formula  space group  system  experiment  theory  remark  result
BaCu₂S₄Sn  P3₁21, trigonal  H interstitial (Hᵢ)  -  r²SCAN with HSE06 band edges  -  transition level above valence band (+1/-1) 0.98 eV; transition level below conduction band (+1/-1) 0.62 eV
Ca₂O₄Ti  Pnma, orthorhombic  Sm incorporated on the Ca sublattice (SmCa), crystallographic site 4c, frac. coords. [0.22, 0.25, 0.49]  -  HSE06  further charges may be stable; 4f levels left out  transition level above valence band (+1/0) 5.09 eV; transition level below conduction band (+1/0) 0.74 eV
BO₁₂S₃Y  C2/c, monoclinic  Mg incorporated on the Y sublattice (MgY)  -  r²SCAN with HSE06 band edges  further charges may be stable  transition level above valence band (0/-1) 2.07 eV; transition level below conduction band (0/-1) 5.49 eV
4H-Ge  P63/mmc  As on Ge's site, site 4f at 1/3 2/3 0.16  Ge (Fd-3m): defect level below the conduction band 0.013 eV (for As, shallow donor), defect level below the conduction band 0.014 eV (for As, donor, ground state)  HSE06  -  transition level above valence band (+1/0) 0.57 eV; transition level below conduction band (+1/0) 0.00 eV
wolframite-type MgMoO₄  -  Mg-site vacancy (VMg)  -  HSE06  further charges may be stable  transition level above valence band (+3/+2) 0.84 eV; transition level below conduction band (+3/+2) 3.11 eV; transition level above valence band (+2/-2) 1.47 eV; transition level below conduction band (+2/-2) 2.47 eV
ordered ZnTe₀.₂Se₀.₈  I4̄m2, tetragonal  Zn-site vacancy (VZn), at (0, 0, 0.19) on a 4e lattice site  -  HSE06  -  transition level above valence band (0/-1) 0.63 eV; transition level below conduction band (0/-1) 1.44 eV; transition level above valence band (-1/-2) 1.05 eV; transition level below conduction band (-1/-2) 1.02 eV
zinc-blende AsGa  F4̄3m, cubic  Ga antisite on the As site adjacent to Sn incorporated on the Ga sublattice (GaAs–SnGa)  -  HSE06  Ga_As–Sn_Ga(0) can rearrange into a lower defect; Ga_As–Sn_Ga(-1) can rearrange into a lower defect  transition level above valence band (0/-1) 0.39 eV; transition level below conduction band (0/-1) 0.96 eV
monoclinic HfO₂  P2₁/c, monoclinic  S incorporated on the O sublattice adjacent to a N interstitial (S_O–Nᵢ)  -  PBE0  S_O–N_i(+1) can rearrange into a lower defect; S_O–N_i(-1) can rearrange into a lower defect; S_O–N_i can rearrange into a lower defect; a level of S_O–N_i may be missing  transition level above valence band (+1/-1) 3.46 eV